When CuAuAl<sub>4</sub> (space group P4/mmm, No. 123) is calculated with r²SCAN, the spectral extent of optical hyperbolicity is 0.00 eV and the mean imaginary dielectric constant ε₂ due to interband transitions at wavelengths of 800 to 2500 nm is 25.

When MoNiAu<sub>2</sub> (space group P4mm, No. 99) is calculated with r²SCAN, the spectral extent of optical hyperbolicity is 0.00 eV and the mean imaginary dielectric constant ε₂ due to interband transitions at wavelengths of 800 to 2500 nm is 57.

When Y<sub>2</sub>Pd<sub>5</sub>Ag (space group I4/mmm, No. 139) is calculated with r²SCAN, the spectral extent of optical hyperbolicity is 0.00 eV and the mean imaginary dielectric constant ε₂ due to interband transitions at wavelengths of 800 to 2500 nm is 5.9.

We ran r²SCAN on Sc4RhCu2Zn (space group R-3m) and found that its spectral extent of optical hyperbolicity is 0.00 eV and its mean imaginary dielectric constant ε₂ due to interband transitions at wavelengths of 800 to 2500 nm is 27.

We ran r²SCAN on Sr<sub>3</sub>Au<sub>2</sub>Zn<sub>4</sub> (space group C2/m, No. 12) and found that its spectral extent of optical hyperbolicity is 0.00 eV and its mean imaginary dielectric constant ε₂ due to interband transitions at wavelengths of 800 to 2500 nm is 23.

When Pd2PtBi (space group Pmma) is calculated with r²SCAN, the spectral extent of optical hyperbolicity is 0.00 eV and the mean imaginary dielectric constant ε₂ due to interband transitions at wavelengths of 800 to 2500 nm is 57.

When ScAl (space group Pbam, No. 55) is calculated with r²SCAN, the spectral extent of optical hyperbolicity is 0.00 eV and the mean imaginary dielectric constant ε₂ due to interband transitions at wavelengths of 800 to 2500 nm is 31.

When Ca3Pd2Ga4 (space group C2/m) is calculated with r²SCAN, the spectral extent of optical hyperbolicity is 0.00 eV and the mean imaginary dielectric constant ε₂ due to interband transitions at wavelengths of 800 to 2500 nm is 41.